[hybrid DFT (HSE06)] tetragonal O8SiSn3 [P-4m2]: cell volume V = 300.6 Å³, number of formula units Z = 1
[DFT (PBEsol)] HfSi4C3Ge2 [I-4m2]: unit-cell volume = 298.3 Å³, number of atoms in the cell = 20
[DFT (PBEsol)] YGaSb2 [C2221]: cell volume V (Z = 4) = 393.5 Å³, volume per atom = 24.59 Å³
[DFT (r2SCAN)] monoclinic O3Rb2Te [C2/m]: conventional cell volume (Z = 4) = 561.8 Å³
[DFT (PBEsol)] cubic GdN [Fm-3m]: unit cell volume = 119.4 Å³, number of atoms in the cell = 8, volume per atom = 14.92 Å³
[DFT (r2SCAN)] tetragonal HfHgTe4Tl2 [I-42m]: volume of the conventional unit cell = 542.7 Å³, number of atoms in the cell = 16
[PET-OMat-S (machine-learned potential)] SiGe7 [P-43m]: volume of the conventional unit cell = 187.3 Å³, number of formula units Z = 1
[DFT (PBEsol)] PtRh [Pmmn]: cell volume V = 57.07 Å³, number of atoms in the cell = 4
[PET-OMat-S (machine-learned potential)] rhombohedral C2NbV [R-3m]: cell volume (hexagonal axes, Z = 3) = 123.0 Å³
[PW91] diamond-cubic Ge [Fd-3m]: cell volume (8 atoms) = 191.4 Å³
[SevenNet-l3i5 (machine-learned potential)] tetragonal HfO5W [I4mm]: unit-cell volume (14 atoms) = 277.8 Å³
[PBEsol+U] tetragonal Cl2CrF4La [I4/mmm]: unit cell volume (16 atoms) = 361.4 Å³
[DFT (LDA)] rock salt CZr: unit cell volume = 99.41 Å³, number of atoms in the cell = 8, volume per atom = 12.43 Å³
[DFT (r2SCAN)] ScZr2Pd3 [P4/mmm]: unit cell volume (6 atoms) = 109.9 Å³
[DFT (PBEsol)] cubic InRh2Zn [Fm-3m]: unit cell volume = 235.7 Å³, number of atoms in the cell = 16
[DFT (PBEsol)] fluorite-type O2Sn: unit cell volume (Z = 4) = 131.5 Å³, volume per atom = 10.95 Å³
[DFT (r2SCAN)] cubic Ar2BiF6Sc [Fm-3m]: volume of the unit cell = 652.4 Å³, number of atoms in the cell = 40
[DFT (PBE)] Al2PSb [Cm]: unit cell volume = 201.8 Å³, number of formula units Z = 2, volume per atom = 25.23 Å³
[MS2] CNb2Sn MAX phase: cell volume V (8 atoms) = 126.4 Å³, volume per atom = 15.80 Å³
[DFT (r2SCAN)] cubic Ba3In4Pd4 [I-43m]: volume of the unit cell = 593.3 Å³, number of formula units Z = 2, volume per atom = 26.97 Å³
[PBE+D3(BJ)] β-N4Si3: conventional cell volume = 146.2 Å³, number of formula units Z = 2
[DFT (LDA)] cubic Cs2I6LaLi [Fm-3m]: cell volume V (40 atoms) = 1640 Å³
[DFT (r2SCAN)] triclinic CaPd2Y [P1]: cell volume V (Z = 3) = 280.8 Å³
[DFT (r2SCAN)] tetragonal AsGeZr [P4/nmm]: unit cell volume = 113.5 Å³, number of atoms in the cell = 6
[DFT (r2SCAN)] rhombohedral AlBa2Ga [R3m]: unit cell volume (hexagonal axes) = 485.8 Å³, number of formula units Z = 3, volume per atom = 40.48 Å³
[SevenNet-0 (machine-learned potential)] bcc Nb: volume of the conventional unit cell (2 atoms) = 36.58 Å³
[DFT (r2SCAN)] tetragonal Ga7MgSr2 [P-4m2]: unit-cell volume (Z = 1) = 214.3 Å³, volume per atom = 21.43 Å³
[DFT (r2SCAN)] Rb2ScAlF4Cl4 [I4/mmm]: unit cell volume = 506.1 Å³, number of formula units Z = 2
[DFT (PBEsol)] cubic InN: cell volume V = 123.4 Å³, number of formula units Z = 4
[PET-MAD-S 1.6 (machine-learned potential)] tetragonal Al2Ir3Sc [P4/mmm]: unit cell volume = 87.22 Å³, number of atoms in the cell = 6
[DFT (PBEsol)] orthorhombic ClCsO2 [Cmcm]: cell volume V = 364.5 Å³, number of formula units Z = 4
[DFT (r2SCAN)] monoclinic Ge3Ir4Pb [Pm]: unit cell volume (8 atoms) = 138.0 Å³, volume per atom = 17.25 Å³